Q: What does r²SCAN give for Mn4Pt15Sn in P4/mmm, #123?
A: The electric field gradient Vzz at Sn is 2.36 ×10²¹ V/m² and the asymmetry parameter of the electric field gradient at Sn is 0.00.

Task: estimate the r²SCAN result for SbP2O6 in Cmcm, #63.
Answer: electric field gradient Vzz at Sb -65.6 ×10²¹ V/m², asymmetry parameter of the electric field gradient at Sb 0.24, Sb NQCC (absolute value) 862 MHz, highest Sb NQR frequency 256 MHz, electric field gradient Vzz at P -7.05 ×10²¹ V/m² and asymmetry parameter of the electric field gradient at P 0.26

Q: What does r²SCAN give for CaCuGaGe2 in I-4m2, #119?
A: The electric field gradient Vzz at Ca is 0.56 ×10²¹ V/m², the asymmetry parameter of the electric field gradient at Ca is 0.00, the Ca NQCC (absolute value) is 0.557 MHz, the highest Ca NQR frequency is 0.119 MHz, the electric field gradient Vzz at Cu is -2.10 ×10²¹ V/m² and the asymmetry parameter of the electric field gradient at Cu is 0.00.

Task: estimate the r2SCAN+rVV10 result for LiGeSbF6 in P3, #143.
Answer: electric field gradient Vzz at Li 0.01 ×10²¹ V/m², asymmetry parameter of the electric field gradient at Li 0.00, Li NQCC (absolute value) 0.0098 MHz, highest Li NQR frequency 0.0049 MHz, electric field gradient Vzz at Ge -17.2 ×10²¹ V/m² and asymmetry parameter of the electric field gradient at Ge 0.00

Q: What does r²SCAN give for Y3PdPtAgIn3 in P-6?
A: The electric field gradient Vzz at Ag is 5.61 ×10²¹ V/m², the asymmetry parameter of the electric field gradient at Ag is 0.00, the electric field gradient Vzz at In is -10.7 ×10²¹ V/m², the asymmetry parameter of the electric field gradient at In is 0.38, the In NQCC (absolute value) is 200 MHz and the highest In NQR frequency is 32.9 MHz.

Task: estimate the r²SCAN result for BaPt2SnSb in P2_1/m, #11.
Answer: electric field gradient Vzz at Sb -19.9 ×10²¹ V/m², asymmetry parameter of the electric field gradient at Sb 0.32, Sb NQCC (absolute value) 261 MHz and highest Sb NQR frequency 76.7 MHz

Q: What does r²SCAN give for La5CoIrAu2 in Cmc21?
A: The electric field gradient Vzz at Co is 7.18 ×10²¹ V/m², the asymmetry parameter of the electric field gradient at Co is 0.26, the Co NQCC (absolute value) is 73.0 MHz and the highest Co NQR frequency is 15.5 MHz.

Task: estimate the r²SCAN result for CuMgO2 in Cmme, #67.
Answer: electric field gradient Vzz at Cu -9.55 ×10²¹ V/m², asymmetry parameter of the electric field gradient at Cu 0.06, Cu NQCC (absolute value) 50.8 MHz, highest Cu NQR frequency 25.4 MHz, electric field gradient Vzz at Mg -1.39 ×10²¹ V/m² and asymmetry parameter of the electric field gradient at Mg 0.08

Q: What does r2SCAN+U give for Mn(HSO4)2 in P2_1/c, #14?
A: The electric field gradient Vzz at Mn is 1.71 ×10²¹ V/m², the asymmetry parameter of the electric field gradient at Mn is 0.30, the Mn NQCC (absolute value) is 13.6 MHz, the highest Mn NQR frequency is 4.01 MHz, the electric field gradient Vzz at H is 3.13 ×10²¹ V/m² and the asymmetry parameter of the electric field gradient at H is 0.16.

Q: What does r2SCAN+rVV10 give for SrAg2InSe4 in I-42m, #121?
A: The electric field gradient Vzz at In is -1.18 ×10²¹ V/m², the asymmetry parameter of the electric field gradient at In is 0.00, the In NQCC (absolute value) is 22.0 MHz, the highest In NQR frequency is 3.67 MHz, the electric field gradient Vzz at Se is -24.3 ×10²¹ V/m² and the asymmetry parameter of the electric field gradient at Se is 0.18.

Q: What does r2SCAN+rVV10 give for Ba2InBiO in P2_1/m, #11?
A: The electric field gradient Vzz at In is -11.0 ×10²¹ V/m², the asymmetry parameter of the electric field gradient at In is 0.35, the In NQCC (absolute value) is 205 MHz, the highest In NQR frequency is 33.9 MHz, the electric field gradient Vzz at Bi is -37.6 ×10²¹ V/m² and the asymmetry parameter of the electric field gradient at Bi is 0.03.

Task: estimate the r²SCAN result for ScHf3Cu2 in P4mm, #99.
Answer: electric field gradient Vzz at Sc -1.21 ×10²¹ V/m², asymmetry parameter of the electric field gradient at Sc 0.00, Sc NQCC (absolute value) 6.43 MHz and highest Sc NQR frequency 1.38 MHz

Task: estimate the r²SCAN result for CaYPd2 in P4/mmm, #123.
Answer: electric field gradient Vzz at Pd -1.58 ×10²¹ V/m², asymmetry parameter of the electric field gradient at Pd 0.10, Pd NQCC (absolute value) 25.2 MHz and highest Pd NQR frequency 7.54 MHz

Q: What does r²SCAN give for LaAu2InGa in P4/nmm, #129?
A: The electric field gradient Vzz at La is 3.53 ×10²¹ V/m², the asymmetry parameter of the electric field gradient at La is 0.00, the La NQCC (absolute value) is 17.6 MHz, the highest La NQR frequency is 3.77 MHz and the asymmetry parameter of the electric field gradient at In is 0.00.

Task: estimate the r²SCAN result for In3S4 in Fd-3m, #227.
Answer: electric field gradient Vzz at S 6.43 ×10²¹ V/m², asymmetry parameter of the electric field gradient at S 0.00, S NQCC (absolute value) 10.8 MHz and highest S NQR frequency 5.39 MHz

Q: What does r2SCAN+rVV10 give for SrNb3Se6 in P63/mcm?
A: The electric field gradient Vzz at Sr is -6.27 ×10²¹ V/m², the asymmetry parameter of the electric field gradient at Sr is 0.00, the Sr NQCC (absolute value) is 46.2 MHz, the highest Sr NQR frequency is 7.71 MHz, the electric field gradient Vzz at Se is -4.68 ×10²¹ V/m² and the asymmetry parameter of the electric field gradient at Se is 0.26.

Q: What does r2SCAN+rVV10 give for Rb2GeTe2Se in C2/m?
A: The electric field gradient Vzz at Ge is -7.45 ×10²¹ V/m², the asymmetry parameter of the electric field gradient at Ge is 0.65, the Ge NQCC (absolute value) is 35.3 MHz, the highest Ge NQR frequency is 5.68 MHz, the electric field gradient Vzz at Se is -35.1 ×10²¹ V/m² and the asymmetry parameter of the electric field gradient at Se is 0.35.

Q: What does r²SCAN give for Sc4Nb2Al3C3 in C2/c, #15?
A: The electric field gradient Vzz at Nb is 3.51 ×10²¹ V/m², the asymmetry parameter of the electric field gradient at Nb is 0.67, the Nb NQCC (absolute value) is 27.1 MHz and the highest Nb NQR frequency is 4.35 MHz.

Task: estimate the r2SCAN+rVV10 result for C8H10CdCl2N4 in Pc, #7.
Answer: electric field gradient Vzz at Cd 5.51 ×10²¹ V/m² and asymmetry parameter of the electric field gradient at Cd 0.60

Q: What does r²SCAN give for Fe3Ni in P4/mmm, #123?
A: The electric field gradient Vzz at Ni is -0.43 ×10²¹ V/m², the asymmetry parameter of the electric field gradient at Ni is 0.00, the Ni NQCC (absolute value) is 1.67 MHz and the highest Ni NQR frequency is 0.835 MHz.

Task: estimate the r2SCAN+rVV10 result for patronite VS4 in C2/c.
Answer: electric field gradient Vzz at V -2.15 ×10²¹ V/m², asymmetry parameter of the electric field gradient at V 0.74, V NQCC (absolute value) 2.70 MHz and highest V NQR frequency 0.545 MHz

Task: estimate the r²SCAN result for K2RuO3(OH)2 in P2_12_12_1, #19.
Answer: electric field gradient Vzz at Ru -10.4 ×10²¹ V/m², asymmetry parameter of the electric field gradient at Ru 0.52, Ru NQCC (absolute value) 115 MHz and highest Ru NQR frequency 33.0 MHz

Task: estimate the r²SCAN result for YAuIn2 in P4/mmm, #123.
Answer: electric field gradient Vzz at Y 1.83 ×10²¹ V/m², asymmetry parameter of the electric field gradient at Y 0.00, electric field gradient Vzz at In 11.9 ×10²¹ V/m², asymmetry parameter of the electric field gradient at In 0.58, In NQCC (absolute value) 223 MHz and highest In NQR frequency 36.1 MHz

Q: What does r²SCAN give for MnCu6Zn in C2/m, #12?
A: The electric field gradient Vzz at Mn is -0.64 ×10²¹ V/m², the asymmetry parameter of the electric field gradient at Mn is 0.73, the Mn NQCC (absolute value) is 5.12 MHz, the highest Mn NQR frequency is 1.42 MHz, the electric field gradient Vzz at Zn is 0.72 ×10²¹ V/m² and the asymmetry parameter of the electric field gradient at Zn is 0.12.